compound & space group & functional & result \\
\hline
Na2AgRhO4 & P2/m & r2SCAN & E_hull 27 meV/atom; cohesive energy per atom 3.81 eV per atom; electronic density of states at the Fermi level N(E_F) 0.33 per eV per atom; bare Sommerfeld coefficient 6.16 mJ/(mol K²); theoretical density 5.59 g cm⁻³ \\
Ni₅Ge₃ (nickel germanide) & No. 65 & r2SCAN & E_hull 92 meV/atom; cohesive energy per atom 4.54 eV per atom; electronic density of states at the Fermi level N(E_F) 0.45 per eV per atom; bare Sommerfeld coefficient 8.48 mJ/(mol K²); theoretical density 9.04 g cm⁻³ \\
La₂MgNi₄As₃ (lanthanum magnesium nickel arsenide) & No. 115 & r2SCAN & E_hull 91 meV/atom; cohesive energy per atom 4.49 eV per atom; electronic density of states at the Fermi level N(E_F) 0.61 per eV per atom; bare Sommerfeld coefficient 14.3 mJ/(mol K²); theoretical density 7.35 g cm⁻³ \\
Pd-Pt-Cu compound PdPtCu₂ & No. 123 & r2SCAN & E_hull 19 meV/atom; cohesive energy per atom 4.53 eV per atom; electronic density of states at the Fermi level N(E_F) 0.67 per eV per atom; bare Sommerfeld coefficient 6.36 mJ/(mol K²); theoretical density 13.32 g cm⁻³; formation energy with SOC -0.128 eV per atom \\
Cr2ZnN & R3m & r2SCAN & E_hull 126 meV/atom; cohesive energy per atom 3.66 eV per atom; electronic density of states at the Fermi level N(E_F) 0.21 per eV per atom; bare Sommerfeld coefficient 2.00 mJ/(mol K²); theoretical density 6.62 g cm⁻³ \\
Rb₄IrSbCl₁₂ & No. 123 & r2SCAN+rVV10 & E_hull 0.0 meV/atom; cohesive energy per atom 3.23 eV per atom; electronic density of states at the Fermi level N(E_F) 0.23 per eV per atom; bare Sommerfeld coefficient 9.7 mJ/(mol K²); theoretical density 3.70 g cm⁻³; formation energy with SOC -1.602 eV per atom \\
Ca₂Zn₂Si₃ (calcium zinc silicide) & No. 63 & r2SCAN & E_hull 56 meV/atom; cohesive energy per atom 3.42 eV per atom; electronic density of states at the Fermi level N(E_F) 0.20 per eV per atom; bare Sommerfeld coefficient 3.29 mJ/(mol K²); theoretical density 3.67 g cm⁻³ \\
BaRh2Sb & R-3m & r2SCAN+rVV10 & E_hull 81 meV/atom; cohesive energy per atom 4.77 eV per atom; electronic density of states at the Fermi level N(E_F) 0.42 per eV per atom; bare Sommerfeld coefficient 3.92 mJ/(mol K²); theoretical density 7.95 g cm⁻³; formation energy with SOC -0.600 eV per atom \\